Simulation summary

We ran rVV10 on trigonal MoZrSe3Te in P3m1, No. 156 and found that its lowest zone-center optical phonon frequency (negative if imaginary) is 18.05 cm^-1.